BaAl4GeSi2 in P4/mmm was studied in r2SCAN, where its unit cell volume equals 172.9 Å³ and its number of formula units Z equals 1.
Ca2Ir2InSn3 in Cm was studied in r2SCAN, where its unit cell volume (16 atoms) equals 356.4 Å³.
AgAs₃ in R3̄m was studied in PBEsol, where its volume of the unit cell (hexagonal axes) equals 229.5 Å³ and its number of atoms in the cell equals 12.
Within PBEsol, Mn3Pb in Cmcm is found to have a unit cell volume (Z = 4) of 224.6 Å³ and a volume per atom of 14.04 Å³.